Simulation summary

compound & space group & theory & magnitude of the Rb quadrupole coupling constant [MHz] & Rb NQR frequency ν_NQR (highest line) [MHz] & EFG V_zz (Mg) [×10²¹ V/m²] & asymmetry parameter of the electric field gradient at Mg & magnitude of the Mg quadrupole coupling constant [MHz] & Mg NQR frequency ν_NQR (highest line) [MHz] \\
\hline
CsRbMgSn & Amm2 & r2SCAN & 8.01 & 4.06 & -4.03 & 0.12 & 19.4 & 5.80 \\